First-principles data

At the r²SCAN level, Mn2CoSi (manganese cobalt silicide) (Pmmm, no. 47) shows a density of states at the Fermi level of 0.40 per eV per atom.

At the r²SCAN level, ordered Sr0.5Ca0.5PdGa2 (Amm2, no. 38) shows a worst-axis resistivity scaling figure of merit ρ0 × λ of 18.2 ×10⁻¹⁶ Ω m².

According to r²SCAN, the Mg-Pd-Pt compound Mg6PdPt2 (P-3m1, no. 164) has a mean net atomic charge of Mg from Bader analysis of 1.51 e, a mean net atomic charge of Pd from Bader analysis of -1.71 e and a mean net atomic charge of Pt from Bader analysis of -3.69 e.

According to r2SCAN with HSE06 band edges, Mg_{Cu} in chalcopyrite copper aluminum sulfide (I-42d, no. 122) (in the growth that favours it most) has an E_f(q = +1, EF = E_VBM) of -0.77 eV and an E_f(q = -1, EF = E_VBM) of 4.43 eV.

According to r2SCAN+rVV10, a (10-14) slab of Mg2SnI6 (magnesium tin iodide) (R3m, no. 160) has a surface energy γ of 0.18 J/m^2.

According to GGA-PBEsol, La3TaO7 (lanthanum tantalum oxide) (C222_1, no. 20) has a frequency of the lowest Γ-point optical mode (negative values denote imaginary frequencies) of 23.51 1/cm.

According to r²SCAN, Sc6GeSe3S2 (C2/m) has a number of electrons in occupied 3d states per Sc atom of 1.9, a centroid of the occupied Sc 3d PDOS (EF = 0) of -3.26 eV, a number of electrons in occupied 4s states per Ge atom of 1.4, a centroid of the occupied Ge 4s PDOS (EF = 0) of -9.15 eV, a number of electrons in occupied 4p states per Ge atom of 3.4 and a centroid of the occupied Ge 4p PDOS (EF = 0) of -2.47 eV.

According to r2SCAN+U, Tl2PuCl6 (thallium plutonium chloride) (C2/m, no. 12) has a ΔEf of -1.70 eV/atom.